Calculated properties

MnB<sub>2</sub>O<sub>4</sub> in C2/c, monoclinic by r2SCAN+U -> shear modulus of elasticity 59.7 GPa, elastic modulus 159 GPa, Poisson's ratio ν 0.33, density 3.95 g/cm^3, bulk modulus B 144 GPa, elastic anisotropy index Aᵁ 5.4
ZnIn<sub>2</sub>TeS<sub>3</sub> in P2/m, monoclinic by r2SCAN+rVV10 -> shear modulus of elasticity 18.1 GPa, elastic modulus 46.6 GPa, Poisson's ratio ν 0.29, density 4.85 g/cm^3, bulk modulus B 33.5 GPa, elastic anisotropy index Aᵁ 2.4
Zn<sub>2</sub>GaAl<sub>9</sub> in P4/mmm, tetragonal by DFT-r2SCAN -> shear modulus of elasticity 35.4 GPa, elastic modulus 93.5 GPa, Poisson's ratio ν 0.32, density 3.89 g/cm^3, bulk modulus B 87.7 GPa, elastic anisotropy index Aᵁ 0.01
β-RbNdMo<sub>2</sub>O<sub>8</sub> by DFT-r2SCAN -> shear modulus of elasticity 15.6 GPa, elastic modulus 40.2 GPa, Poisson's ratio ν 0.29, density 4.47 g/cm^3, bulk modulus B 27.6 GPa, elastic anisotropy index Aᵁ 2.0
Fe<sub>6</sub>Si<sub>2</sub>B in P-62m, hexagonal by DFT-r2SCAN -> shear modulus of elasticity 105 GPa, elastic modulus 269 GPa, Poisson's ratio ν 0.28, density 6.94 g/cm^3, bulk modulus B 206 GPa, elastic anisotropy index Aᵁ 0.34
Na<sub>2</sub>CdBr<sub>4</sub> in Cmmm, orthorhombic by r2SCAN+rVV10 -> shear modulus of elasticity 11.3 GPa, elastic modulus 28.0 GPa, Poisson's ratio ν 0.24, density 4.01 g/cm^3, bulk modulus B 17.8 GPa, elastic anisotropy index Aᵁ 0.35
Mn17Fe12 in I-43m by DFT-r2SCAN -> shear modulus of elasticity 63 GPa, elastic modulus 155 GPa
CuIn4AlSe8 in P-42m by r2SCAN+rVV10 -> shear modulus of elasticity 19.2 GPa, elastic modulus 49.4 GPa, Poisson's ratio ν 0.28, density 5.22 g/cm^3, bulk modulus B 38.0 GPa, elastic anisotropy index Aᵁ 1.0
MgAuGa in Pnma, orthorhombic by DFT-r2SCAN -> shear modulus of elasticity 27 GPa, elastic modulus 73 GPa
Sc<sub>2</sub>MnAl in P4/mmm, tetragonal by DFT-r2SCAN -> shear modulus of elasticity 46.5 GPa, elastic modulus 115 GPa, Poisson's ratio ν 0.24, density 3.68 g/cm^3, bulk modulus B 72.5 GPa, elastic anisotropy index Aᵁ 1.8
Pd4Cu5Al in P-1 by DFT-r2SCAN -> shear modulus of elasticity 54.5 GPa, elastic modulus 148 GPa, Poisson's ratio ν 0.36, density 9.80 g/cm^3, bulk modulus B 171 GPa, elastic anisotropy index Aᵁ 3.1
ScPd<sub>7</sub>Si<sub>2</sub> in I4/mmm, tetragonal by DFT-r2SCAN -> shear modulus of elasticity 57.4 GPa, elastic modulus 155 GPa, Poisson's ratio ν 0.35, density 9.10 g/cm^3, bulk modulus B 170 GPa, elastic anisotropy index Aᵁ 0.69
SrMnSeO<sub>6</sub> in P312, trigonal by r2SCAN+U -> shear modulus of elasticity 59 GPa, elastic modulus 152 GPa
Y<sub>5</sub>ScSb<sub>6</sub> in C2/m, monoclinic by r2SCAN+rVV10 -> shear modulus of elasticity 40.7 GPa, elastic modulus 101 GPa, Poisson's ratio ν 0.25, density 5.85 g/cm^3, bulk modulus B 66.3 GPa, elastic anisotropy index Aᵁ 1.1
PbTe<sub>2</sub> in I4/mcm, tetragonal by r2SCAN+rVV10 -> shear modulus of elasticity 18 GPa, elastic modulus 47 GPa
MnIrO<sub>4</sub> in I4<sub>1</sub>md, tetragonal by r2SCAN+U -> shear modulus of elasticity 92.8 GPa, elastic modulus 238 GPa, Poisson's ratio ν 0.28, density 8.49 g/cm^3, bulk modulus B 183 GPa, elastic anisotropy index Aᵁ 3.0
C<sub>8</sub>H<sub>6</sub>Cl<sub>2</sub>O<sub>2</sub> in P-1, triclinic by r2SCAN+rVV10 -> shear modulus of elasticity 7.3 GPa, elastic modulus 18.5 GPa, Poisson's ratio ν 0.27, density 1.74 g/cm^3, bulk modulus B 13.0 GPa, elastic anisotropy index Aᵁ 1.7
Ti<sub>2</sub>CoIr<sub>2</sub>CuIn<sub>2</sub> in P-4m2, tetragonal by DFT-r2SCAN -> shear modulus of elasticity 56.7 GPa, elastic modulus 154 GPa, Poisson's ratio ν 0.36, density 11.3 g/cm^3, bulk modulus B 182 GPa, elastic anisotropy index Aᵁ 1.4
MgIn2N2 in R-3m by DFT-r2SCAN -> shear modulus of elasticity 64 GPa, elastic modulus 161 GPa
BaLa2ZnS5 in I4/mcm by DFT-r2SCAN -> shear modulus of elasticity 35.0 GPa, elastic modulus 88.5 GPa, Poisson's ratio ν 0.27, density 4.85 g/cm^3, bulk modulus B 62.9 GPa, elastic anisotropy index Aᵁ 0.05
ScCrRh4Al2 in P4/mmm by DFT-r2SCAN -> shear modulus of elasticity 91.2 GPa, elastic modulus 236 GPa, Poisson's ratio ν 0.29, density 8.25 g/cm^3, bulk modulus B 191 GPa, elastic anisotropy index Aᵁ 0.13
manganic sulfate in R-3, rhombohedral by r2SCAN+U -> shear modulus of elasticity 34.0 GPa, elastic modulus 81.1 GPa, Poisson's ratio ν 0.19, density 3.03 g/cm^3, bulk modulus B 43.9 GPa, elastic anisotropy index Aᵁ 0.29; vs lab value: density = 3.24 g/cm³ (hexagonal)
PdRhTe in Pnma by DFT-r2SCAN -> shear modulus of elasticity 33.3 GPa, elastic modulus 92.7 GPa, Poisson's ratio ν 0.39, density 10.2 g/cm^3, bulk modulus B 139 GPa, elastic anisotropy index Aᵁ 0.62
Ca<sub>2</sub>TaPt<sub>4</sub>Ga<sub>3</sub> in P-4m2, tetragonal by DFT-r2SCAN -> shear modulus of elasticity 37.1 GPa, elastic modulus 101 GPa, Poisson's ratio ν 0.37, density 11 g/cm^3, bulk modulus B 125 GPa, elastic anisotropy index Aᵁ 0.82
ScMn<sub>2</sub>Ga<sub>4</sub> in I4/mmm, tetragonal by DFT-r2SCAN -> shear modulus of elasticity 57.8 GPa, elastic modulus 144 GPa, Poisson's ratio ν 0.24, density 6.60 g/cm^3, bulk modulus B 92.4 GPa, elastic anisotropy index Aᵁ 0.60
Sr3Al2Sn2 in Immm by DFT-r2SCAN -> shear modulus of elasticity 28.3 GPa, elastic modulus 68.5 GPa, Poisson's ratio ν 0.21, density 4.12 g/cm^3, bulk modulus B 38.7 GPa, elastic anisotropy index Aᵁ 0.22
MnNi<sub>2</sub> in Cmmm, orthorhombic by DFT-r2SCAN -> shear modulus of elasticity 86 GPa, elastic modulus 222 GPa
CaAsP<sub>2</sub> in P-1, triclinic by DFT-r2SCAN -> shear modulus of elasticity 31 GPa, elastic modulus 77 GPa
Mg5Ni4Cu in P4/mmm by DFT-r2SCAN -> shear modulus of elasticity 45.6 GPa, elastic modulus 117 GPa, Poisson's ratio ν 0.29, density 4.98 g/cm^3, bulk modulus B 91.5 GPa, elastic anisotropy index Aᵁ 2.5
BSI in Pca2<sub>1</sub>, orthorhombic by r2SCAN+rVV10 -> shear modulus of elasticity 24 GPa, elastic modulus 59 GPa
La<sub>3</sub>HgO<sub>2</sub> in P-3m1, trigonal by DFT-r2SCAN -> shear modulus of elasticity 35 GPa, elastic modulus 92 GPa
CsNa<sub>2</sub>Cl<sub>3</sub>·2H<sub>2</sub>O in C2/c, monoclinic by DFT-r2SCAN -> shear modulus of elasticity 10.7 GPa, elastic modulus 27.4 GPa, Poisson's ratio ν 0.28, density 2.55 g/cm^3, bulk modulus B 20.6 GPa, elastic anisotropy index Aᵁ 0.49